Calculated properties

Formula & Symmetry & Method & Distance from the holes' edge to the other spin's [eV] \\
\hline
trigonal Ga$_{2}$PSCl & #156 & r2SCAN+D4 & 0.00 \\
Ga2IBr & P-1 & r2SCAN+D4 & 0.00 \\